Simulation summary

HISS gives AgAsO3 (C2/m, #12) a unit-cell volume of 240.4 Å³ and a number of formula units Z of 4.

r2SCAN meta-GGA predicts that LiYAc2S5 (Cmc21, #36) has a volume of the conventional unit cell (36 atoms) of 863.3 Å³.

rev-vdW-DF2 predicts that CdI2-type iron diiodide has a unit cell volume (Z = 1) of 91.09 Å³.

r²SCAN+rVV10 gives CaInSb (Cmcm, #63) a volume of the conventional unit cell (Z = 4) of 368.5 Å³.

PET-OMAD-S (machine-learned potential) predicts that Be2AsN3 (Cmc21, #36) has a conventional cell volume (24 atoms) of 208.3 Å³.

r²SCAN+rVV10 predicts that Cs3Sn2I5Cl2 (I4/mmm, #139) has a conventional cell volume of 1119 Å³, a number of formula units Z of 2 and a volume per atom of 46.62 Å³.

r²SCAN+rVV10 predicts that PbBiO2I (I4mm) has a cell volume (10 atoms) of 221.9 Å³ and a volume per atom of 22.19 Å³.

r2SCAN meta-GGA gives lanthanum yttriate (P-6m2, #187) a unit cell volume of 103.4 Å³ and a number of atoms in the cell of 5.

r2SCAN meta-GGA gives Pd3Ag3Au2 (Immm, #71) a unit cell volume (16 atoms) of 261.9 Å³.

r2SCAN meta-GGA predicts that Ni3Rh2 (R-3m, #166) has a unit-cell volume (hexagonal axes, 15 atoms) of 182.2 Å³ and a volume per atom of 12.15 Å³.

PET-OMat-S (machine-learned potential) gives BaCu2P2 (I4/mmm) a conventional cell volume (10 atoms) of 193.5 Å³.

PET-OMat-S (machine-learned potential) gives BaSrNiWO6 (F-43m) a volume of the unit cell (40 atoms) of 532.9 Å³.

DFT (PBE) predicts that RhCoCuAl (F-43m, #216) has a conventional cell volume of 202.2 Å³, a number of formula units Z of 4 and a volume per atom of 12.64 Å³.

DFT (PBE) predicts that FeCoPd (I4mm, #107) has a unit cell volume of 77.72 Å³ and a number of atoms in the cell of 6.

r2SCAN meta-GGA predicts that Cs3Cr2O8H (C2/c, #15) has a unit cell volume of 1072 Å³ and a number of atoms in the cell of 56.

PBE0 gives Ag2YGaSe4 (I-4, #82) a cell volume V (Z = 2) of 445.6 Å³.

r2SCAN meta-GGA predicts that elemental iron (Fm-3m, #225) (remark: doubtful) has a unit-cell volume (4 atoms) of 39.70 Å³.

r²SCAN+D3(BJ)-ATM gives Zr2TiSn (P4/mmm) a volume of the conventional unit cell (Z = 1) of 82.33 Å³ and a volume per atom of 20.58 Å³.

PET-OMat-S (machine-learned potential) predicts that Li2HgBr2I2 (P1) has a unit cell volume of 244.2 Å³ and a number of atoms in the cell of 7.

DFT (PBEsol) predicts that Cd4In6O12Te (I-43m) has a volume of the unit cell (46 atoms) of 917.1 Å³ and a volume per atom of 19.94 Å³.

r²SCAN+rVV10 gives Ta3Co5 (Cmmm, #65) a cell volume V (Z = 2) of 204.4 Å³.

r2SCAN meta-GGA predicts that LiLuTeS (P3m1, #156) has a volume of the unit cell of 102.2 Å³, a number of formula units Z of 1 and a volume per atom of 25.56 Å³.

r2SCAN meta-GGA gives Nb3Ag (Fm-3m) a volume of the unit cell (16 atoms) of 285.1 Å³ and a volume per atom of 17.82 Å³.

r2SCAN meta-GGA gives TaSiC2 (P63mc, #186) a cell volume V (Z = 2) of 98.29 Å³.